First-principles data

## CaV0.75Zr0.25O3 [Pnma], random alloy
r²SCAN+U results
ΔE$_f$: -3.11 eV/atom

## Co$_5$SiB$_2$ [#140]
DFT-r2SCAN results
resistivity × MFP, worst axis: 16.8 ×10⁻¹⁶ Ω m²
degree of spin polarization of the current: 81 %

## K$_2$DyPuO$_6$ [#225]
DFT-r2SCAN results
net non-4f magnetic moment: 0.00 μB per formula unit

## SrCaSnO$_4$ [#63]
DFT-HSE06 results
average Ca nearest-neighbor distance: 2.247 Å

## Ti$_3$MoIr$_2$ [#65], (001) plane strained biaxially by -1%
DFT-HSE06 results
theoretical bandgap: 0.00 eV

## SrCa$_3$Ag$_4$ [#123]
DFT-r2SCAN results
electric field gradient V$_{zz}$ at Ag: 1.45 ×10²¹ V/m²
η of the EFG at Ag: 0.71

## Ba3Au4In7 [C2/m]
DFT-r2SCAN results
rigidity modulus: 16.0 GPa
E: 43.5 GPa
Poisson's ratio: 0.36
density: 8.89 g/cm³
bulk modulus (K): 51.2 GPa
elastic anisotropy index Aᵁ: 1.5

## Ta$_2$W$_9$Mo [#164]
DFT-HSE06 results
remark: doubtful: it includes the strain energy of another functional's geometry
ΔE$_f$: -0.07 eV/atom

## Cu$_2$HgSiTe$_2$S$_2$ [#5]
DFT-r2SCAN results
44 component of the elastic stiffness tensor in Voigt notation: 36.6 GPa
55 component of the elastic stiffness tensor in Voigt notation: 24.0 GPa
66 component of the elastic stiffness tensor in Voigt notation: 36.9 GPa
15 component of the elastic stiffness tensor in Voigt notation: -12.3 GPa
25 component of the elastic stiffness tensor in Voigt notation: 2.7 GPa
35 component of the elastic stiffness tensor in Voigt notation: 7.7 GPa

## ZrSi$_4$C$_5$ [#160]
DFT-r2SCAN results
ΔE$_f$: -0.21 eV/atom

## BaSnGeO$_5$ [#15], conduction electrons
HSE06 + SOC results
thermopower S with 1e+18 carriers/cm³ at 300 K: -357 uV/K
thermopower S with 1e+19 carriers/cm³ at 300 K: -172 uV/K
thermopower S with 1e+20 carriers/cm³ at 300 K: -49 uV/K

## magnesium chloride (0001) [P-3m1]/zinc silicon nitride (100) [Pna2$_1$] interface
r²SCAN+rVV10 with HSE06 band edges results
VBO (MgCl$_2$ relative to ZnSiN$_2$): -2.04 eV
CBO (MgCl$_2$ relative to ZnSiN$_2$): 0.0851 eV

## Nb$_2$CSe [#194]
DFT-r2SCAN results
rigidity modulus: 79.2 GPa
E: 205 GPa
Poisson's ratio: 0.29
density: 7.69 g/cm³
bulk modulus (K): 161 GPa
elastic anisotropy index Aᵁ: 0.20

## Ta5Ru [C2/m]
DFT-r2SCAN results
Re(ε) at 633 nm: -0.72
imaginary relative permittivity (2nk) at 633 nm: 28

## LaPtAl [#189]
DFT-r2SCAN results
minimum Pt–Al interatomic distance: 2.67 Å
minimum La–Pt interatomic distance: 3.04 Å

## TmTc2 [P63/mmc]
DFT-r2SCAN results
Re(ε) at 633 nm: -9.2
imaginary relative permittivity (2nk) at 633 nm: 29

## CuPd$_2$O$_4$ [#227]
r²SCAN+U results
average volume per atom: 11.5 Å³ per atom

## Pd$_3$ZnAl$_2$ [#123]
DFT-r2SCAN results
reflectance dip wavelength: 420 nm
reflectivity at the dip: 23 %

## V2Co2Pd [P4/mbm]
DFT-r2SCAN results
3d-projected electron count per V site in the occupied bands: 3.9
vanadium 3d band centre (filled states only, Fermi level at zero): -2.43 eV
3d-projected electron count per Co site in the occupied bands: 7.8
cobalt 3d band centre (filled states only, Fermi level at zero): -2.48 eV
4d-projected electron count per Pd site in the occupied bands: 9.2
palladium 4d band centre (filled states only, Fermi level at zero): -3.76 eV

## CrTeS4 [P2/m], at 600 K
r²SCAN+rVV10 results
κ$_L$: 5.9 W m⁻¹ K⁻¹
isotope-pure lattice thermal conductivity (LTC): 5.9 W m⁻¹ K⁻¹
κ$_{lat}$ (grain size 100 nm): 4.1 W m⁻¹ K⁻¹
lattice thermal diffusivity: 3.1 mm²/s
C$_V$/V: 1.92 MJ/(m³ K)
heat-capacity-weighted anharmonic phonon linewidth as a percentage of frequency: 2.2

## α-magnesium pyrovanadate, magnesium-site lithium, 4e (0.31, 0.11, 0.18), under optimal growth conditions for forming this defect
r²SCAN with HSE06 band edges results
formation energy at the VBM for charge state +1: 1.55 eV
formation energy at the VBM for charge state 0: 2.00 eV
formation energy at the VBM for charge state -1: 3.16 eV

## K2AgCuCl4 [Imma]
r²SCAN+rVV10 results
average Bader volume of K: 20.6 Å^3
average Bader volume of Ag: 22.9 Å^3
average Bader volume of Cu: 17.3 Å^3
average Bader volume of Cl: 31.3 Å^3

## SrTb$_2$O$_4$ [#62]
DFT-r2SCAN results
remark: without LO-TO splitting
top zone-centre optical mode: 616 cm^-1

## ZnMoTeO$_6$ [#18], conduction electrons
HSE06 + SOC results
thermopower S with 1e+18 carriers/cm³ at 300 K: -636 uV/K
thermopower S with 1e+19 carriers/cm³ at 300 K: -439 uV/K
thermopower S with 1e+20 carriers/cm³ at 300 K: -248 uV/K
thermopower S with 1e+21 carriers/cm³ at 300 K: -91 uV/K

## Ca4Ga3Si [Pmm2]
DFT-r2SCAN results
orbital-resolved DOS at E$_F$ for Ca 3d (eV⁻¹ per Ca atom): 0.40
orbital-resolved DOS at E$_F$ for Ga 4s (eV⁻¹ per Ga atom): 0.024
orbital-resolved DOS at E$_F$ for Ga 4p (eV⁻¹ per Ga atom): 0.70
orbital-resolved DOS at E$_F$ for Si 3p (eV⁻¹ per Si atom): 0.26

## ZrTe$_3$ (zirconium tritelluride) [#11], conduction electrons
r²SCAN + SOC results
remark: The undoped crystal's own electrons and holes change the coefficient by 10 μV/K or more up to 10²¹ per cm³ at 300 K, up to 10²¹ at 600 K and up to 10²¹ at 900 K, and the second set's often at heavier doping and lower temperature too. Those values hang on the overlap, and on giving electrons and holes the same relaxation time. r2SCAN can close a real gap. HSE06 gives these bands no gap
largest ratio of power factor to scattering time at 300 K: 8.2 ×10¹⁰ W/(m K² s)
largest ratio of power factor to scattering time at 600 K: 27 ×10¹⁰ W/(m K² s)
largest ratio of power factor to scattering time at 900 K: 46 ×10¹⁰ W/(m K² s)

## Zr$_2$Rh$_4$In$_3$ [#12]
DFT-r2SCAN results
ΔE$_f$: -0.69 eV/atom

## HfZr$_5$Si$_4$ [#83]
DFT-r2SCAN results
plasma energy: 3.39 eV
square root of the mean-square Fermi velocity: 3.36 ×10⁵ m/s
ρλ: 15.0 ×10⁻¹⁶ Ω m²
lowest free-carrier plasma energy: 3.16 eV
plasma frequency along the direction where it is highest: 3.82 eV
ρ × λ (best axis): 11.8 ×10⁻¹⁶ Ω m²

## Nb$_2$FeAl$_3$ [#166]
DFT-r2SCAN results
magnetic moment per atom: 0.43 μB per atom

## La$_2$P$_3$N$_7$ [#15]
DFT-r2SCAN results
46 component of the elastic stiffness tensor in Voigt notation: -10.7 GPa

## KAsF$_6$ (potassium hexafluoroarsenate) [#166], potassium-site barium, at the chemical potential limit most favorable to the defect
r²SCAN with HSE06 band edges results
formation energy at the VBM for charge state +1: -4.84 eV
formation energy at the VBM for charge state -1: 7.66 eV

## BaCdO$_2$ [#62], (101)-oriented surface
DFT-r2SCAN results
surface energy: 0.78 J m⁻²